Simulation summary

| Compound | Symmetry | Case | Theory | Remark | Result |
|---|---|---|---|---|---|
| SnP2O6F2 | P-3, #147 | - | r2SCAN+rVV10 | - | elastic stiffness C15 -1.5 GPa |
| Cr3Co7Ga6 | R-3m, #166 | - | r2SCAN | - | net magnetization 0.3 μB/atom |
| V5PdPt4 | P4/mmm, #123 | - | r2SCAN | - | log-log slope of magnetic moment versus volume 4.51; incompressibility K 207 GPa |
| CaWO4 (310) surface | I41/amd, #141 | - | r2SCAN | - | surface energy σ 0.5 J m⁻² |
| Sn2NbVO8F2 | Cm, #8 | - | HSE06 | - | V/N 16 Å³/atom |
| Tl5At2F3 | C2/m, #12 | - | r2SCAN+rVV10 | - | effective hole mass along a direction tilted 7° from the normal to the b–c plane 0.27 mₑ; hole effective mass along the b axis 0.61 mₑ; hole effective mass at 7° from the c axis 1.6 mₑ |
| YAuZn2Al | Imm2, #44 | - | r2SCAN | - | average QTAIM atomic volume of Y 16.3 Å³; average QTAIM atomic volume of Au 29.6 Å³; average QTAIM atomic volume of Zn 18.3 Å³; average QTAIM atomic volume of Al 11.1 Å³ |
| AgAlSiO4 | I-4, #82 | - | PBEsol | - | effective mass of electrons 0.43 mₑ |
| SnGe2N4 | Imma | +1% biaxial strain in the (010) plane | HSE06 | - | calculated minimum direct energy gap 1.974 eV |
| C16H16ClNO3 | P21, #4 | - | r2SCAN+rVV10 | - | E_hull 280 meV atom⁻¹; cohesive energy (E_coh) 4.89 eV/atom; density 1.45 g cm⁻³ |
| Ni2O(SO4) | I41/amd, #141 | - | r2SCAN+U | - | average QTAIM atomic volume of Ni 9.2 Å³; average QTAIM atomic volume of S 3.4 Å³; average QTAIM atomic volume of O 13.1 Å³ |
| Mg8Au2In | C2/m, #12 | - | r2SCAN | - | perceptual lightness L* 92; CIE a* 0.00; CIELAB b* 1; chroma in the CIE L*a*b* colour space 1 |
| Ni2Pt6Ge | C2/m | - | r2SCAN | - | mean atoms-in-molecules (AIM) charge on Ni 0.49 e; mean atoms-in-molecules (AIM) charge on Pt -0.30 e; mean atoms-in-molecules (AIM) charge on Ge 0.84 e |
| ZnGaAlSe4 | I-4, #82 | T = 300 K | r2SCAN | - | cutoff frequency for 50% of the phonon heat transport in 100 nm grains 54 cm^-1; cutoff frequency for 90% of the phonon heat transport in 100 nm grains 103 cm^-1 |
| RbEuGeS4 | P21, #4 | - | r2SCAN+rVV10 | - | DOS at the Fermi level 0.30 per eV per atom |
| Cu8Al | I4/mmm, #139 | - | r2SCAN | - | perceptual lightness L* 87; CIE a* 6; CIELAB b* 13; chroma in the CIE L*a*b* colour space 14 |
| La2RhPd3Ga4 | P-4m2 | - | r2SCAN | metallic, and in good metals electrons carry most of the heat | B/G 4.45; compressional wave velocity 4.16 km/s; transverse wave speed cT 1.73 km/s; Debye-averaged speed of sound 1.96 km/s; θD 217 K; minimum phonon thermal conductivity 0.59 W/m-K |
| Ba2LaZrO6 | C2/m, #12 | uniaxial strain ∥ [010]: -2.4%, transverse dimensions constant | PBEsol | without LO-TO splitting | top zone-centre optical mode 691 cm^-1 |
| C18H28CoN6O12 | P-1, #2 | - | r2SCAN+rVV10 | - | V/N 9 Å³/atom |
| La4RuZn | C2/c, #15 | - | r2SCAN | - | real permittivity ε′ at 633 nm 1.2; ε2 at 633 nm 18 |
| ZnFe(CO3)2 | P-1, #2 | T = 300 K | r2SCAN+U | - | third-order force as a percentage of the second-order force for classical thermal displacements 12; percent 4-phonon contribution to τ⁻¹ of heat-carrying phonons 7; percent of lattice heat conduction due to interband phonon tunneling 7 |
| Na4Be3O5 | C2/c, #15 | - | HSE06 | - | calculated band gap 5.0 eV |
| AgBiOF2 | Cmcm, #63 | - | r2SCAN | - | B/G 2.69; compressional wave velocity 3.79 km/s; transverse wave speed cT 1.89 km/s; Debye-averaged speed of sound 2.12 km/s; θD 253 K; minimum phonon thermal conductivity 0.68 W/m-K |
| Mg2RuSi | P63/mmc | - | r2SCAN | - | plasma energy ħω_p 5.25 eV; root-mean-square Fermi velocity 5.55 ×10⁵ m/s; electrical resistivity times electron MFP 11.4 ×10⁻¹⁶ Ω m²; lowest plasma frequency ωp 3.04 eV; largest principal plasma frequency 6.06 eV; resistivity scaling figure of merit ρλ for the best axis 9.58 ×10⁻¹⁶ Ω m² |